First-principles data

Mg2SnGeP4 (I-4, tetragonal), vacancy on the Sn sublattice by r2SCAN with HSE06 band edges (remark: further charges may be stable) -> zero-phonon line for electron capture in charge state +1 1.51 eV, Franck–Condon shift for electron capture at charge +1 0.53 eV, PL peak position for radiative electron capture by the +1 charge state 0.98 eV, photoluminescence linewidth at 300 K for recombination of a conduction-band electron with the defect in charge state +1 0.40 eV